{"formula": "Be3As2", "sg": "I-42d, #122", "xc": "r²SCAN", "density [g/cm³]": 3.98, "energy above competing phases [meV/atom]": -30, "cohesive energy [eV/atom]": 3.60}
{"formula": "Li5AlO4", "sg": "Pmmn, #59", "xc": "r²SCAN", "density [g/cm³]": 2.27, "energy above competing phases [meV/atom]": 5, "cohesive energy [eV/atom]": 4.67, "measured": "Li5AlO4 (phase not stated): density = 2.22 g/cm³"}
{"formula": "PuZrN2", "sg": "I41/amd", "xc": "r²SCAN", "density [g/cm³]": 11.19, "energy above competing phases [meV/atom]": 85, "cohesive energy [eV/atom]": 6.39, "states at Fermi level [per eV per atom]": 0.11}
{"formula": "Cs2Pb2O3", "sg": "Cmcm, #63", "xc": "r2SCAN+rVV10", "density [g/cm³]": 6.58, "energy above competing phases [meV/atom]": 6, "cohesive energy [eV/atom]": 3.76}
{"formula": "K2HfIrO6", "sg": "Fm-3m, #225", "xc": "r²SCAN", "density [g/cm³]": 7.09, "energy above competing phases [meV/atom]": -33, "cohesive energy [eV/atom]": 5.30, "states at Fermi level [per eV per atom]": 0.11}
{"formula": "ScPd2Si2", "sg": "I4/mmm, #139", "xc": "r²SCAN", "density [g/cm³]": 6.52, "energy above competing phases [meV/atom]": -4, "cohesive energy [eV/atom]": 5.16, "states at Fermi level [per eV per atom]": 0.51}
{"formula": "Ho3Pd8Sb4", "sg": "Pm-3m", "xc": "r²SCAN", "density [g/cm³]": 10.47, "states at Fermi level [per eV per atom]": 0.263}
{"formula": "CeZnSi", "sg": "P63/mmc", "xc": "GGA-PBE", "density [g/cm³]": 6.17, "energy above competing phases [meV/atom]": -37, "cohesive energy [eV/atom]": 3.91, "states at Fermi level [per eV per atom]": 1.72}
{"formula": "Sr2TiO4", "sg": "P4/mmm, #123", "xc": "r²SCAN", "density [g/cm³]": 4.98, "energy above competing phases [meV/atom]": 24, "cohesive energy [eV/atom]": 6.13, "measured": "Sr2TiO4 (I4/mmm): density = 4.7 g/cm³"}
{"formula": "Fe3PdB", "sg": "Pm-3m, #221", "xc": "r²SCAN", "density [g/cm³]": 7.85, "energy above competing phases [meV/atom]": 319, "cohesive energy [eV/atom]": 4.73, "states at Fermi level [per eV per atom]": 0.70}
{"formula": "YMnAs2", "sg": "R-3m, #166", "xc": "r²SCAN", "density [g/cm³]": 5.75, "cohesive energy [eV/atom]": 4.22}
{"formula": "NaBa2ReH6", "sg": "Fm-3m", "xc": "r²SCAN", "density [g/cm³]": 5.94, "energy above competing phases [meV/atom]": 38, "cohesive energy [eV/atom]": 3.11}
{"formula": "LaSeS", "sg": "Immm", "xc": "r²SCAN", "density [g/cm³]": 4.95, "energy above competing phases [meV/atom]": 20, "cohesive energy [eV/atom]": 5.22}
{"formula": "Rb3Mn2Br7", "sg": "P63, #173", "xc": "r²SCAN", "density [g/cm³]": 3.49, "energy above competing phases [meV/atom]": 5, "cohesive energy [eV/atom]": 3.14}
{"formula": "CaPbCl4", "sg": "I41/amd", "xc": "r2SCAN+rVV10", "density [g/cm³]": 4.08, "energy above competing phases [meV/atom]": 41, "cohesive energy [eV/atom]": 3.86}
{"formula": "Tc3Sb7", "sg": "Im-3m, #229", "xc": "r²SCAN", "density [g/cm³]": 8.88, "energy above competing phases [meV/atom]": -49, "cohesive energy [eV/atom]": 3.76, "states at Fermi level [per eV per atom]": 0.55}
{"formula": "Co2OCl2", "sg": "Fddd, #70", "xc": "r2SCAN+U", "density [g/cm³]": 4.13}
{"formula": "KSbO2", "sg": "C2/c, #15", "xc": "r²SCAN", "density [g/cm³]": 4.25, "energy above competing phases [meV/atom]": -37, "cohesive energy [eV/atom]": 3.92}
{"formula": "Li2MgAl3", "sg": "I41/amd", "xc": "GGA-PBEsol", "density [g/cm³]": 1.94, "states at Fermi level [per eV per atom]": 0.37}
{"formula": "YUO4", "sg": "R-3m, #166", "xc": "GGA-PBE", "density [g/cm³]": 8.39, "energy above competing phases [meV/atom]": -19, "cohesive energy [eV/atom]": 7.28, "states at Fermi level [per eV per atom]": 0.59}
{"formula": "hexagonal Bi2Ge2Te5", "xc": "r2SCAN+D4", "density [g/cm³]": 6.98, "states at Fermi level [per eV per atom]": 0.06, "measured": "density = 7.28 g/cm³ (trigonal, 87 K, from X-ray cell)"}
{"formula": "Li3CuS2", "sg": "R-3c, #167", "xc": "r²SCAN", "density [g/cm³]": 2.53, "energy above competing phases [meV/atom]": 71, "cohesive energy [eV/atom]": 3.54}
{"formula": "MgGa(CN2)N", "sg": "P3m1, #156", "xc": "r²SCAN", "density [g/cm³]": 3.69, "energy above competing phases [meV/atom]": 215, "cohesive energy [eV/atom]": 4.93}
{"formula": "LuRh3Tl2", "sg": "P-3m1, #164", "xc": "r²SCAN", "density [g/cm³]": 13.96, "cohesive energy [eV/atom]": 4.53, "states at Fermi level [per eV per atom]": 0.40}
{"formula": "MnZn2As2", "sg": "P-3m1, #164", "xc": "r²SCAN", "density [g/cm³]": 5.99, "cohesive energy [eV/atom]": 2.63, "states at Fermi level [per eV per atom]": 0.02}
{"formula": "PbAuI3", "sg": "C2/m, #12", "xc": "r²SCAN", "density [g/cm³]": 6.38, "energy above competing phases [meV/atom]": 56, "cohesive energy [eV/atom]": 2.44}
{"formula": "MgNiO2", "sg": "R-3m, #166", "xc": "r2SCAN+U", "density [g/cm³]": 5.18, "energy above competing phases [meV/atom]": 15}
{"formula": "CsK2As", "sg": "Fm-3m, #225", "xc": "r2SCAN+rVV10", "density [g/cm³]": 3.47, "energy above competing phases [meV/atom]": -8, "cohesive energy [eV/atom]": 1.90}
{"formula": "InAsO3", "sg": "R3m, #160", "xc": "r²SCAN", "density [g/cm³]": 5.07, "energy above competing phases [meV/atom]": 40, "cohesive energy [eV/atom]": 4.28}
{"formula": "Ti4CoBi2", "sg": "I4/mcm, #140", "xc": "r²SCAN", "density [g/cm³]": 8.23, "cohesive energy [eV/atom]": 4.33}
{"formula": "TaRuP", "sg": "Pnma, #62", "xc": "r²SCAN", "density [g/cm³]": 12.42, "cohesive energy [eV/atom]": 6.72, "states at Fermi level [per eV per atom]": 0.20}
{"formula": "Ca2In", "sg": "Pnma, #62", "xc": "r²SCAN", "density [g/cm³]": 3.36, "energy above competing phases [meV/atom]": -2, "cohesive energy [eV/atom]": 2.66, "states at Fermi level [per eV per atom]": 0.65}